First-principles data

With SevenNet-l3i5 (machine-learned potential), we obtain for RbKMgSnTe4 (space group I222) a unit cell volume (Z = 2) of 588.1 Å³.
With DFT-PBE, we obtain for orthorhombic SnSiO4 (space group F222) a unit cell volume of 853.8 Å³ and a number of formula units Z of 8.
With DFT-PBEsol, we obtain for Ca2LaNbO6 (space group P21/c) a volume of the conventional unit cell (Z = 2) of 274.5 Å³.
With DFT-HSE06, we obtain for BeZn4SSe4 (space group R3m) a cell volume (hexagonal axes) of 638.4 Å³ and a number of formula units Z of 3.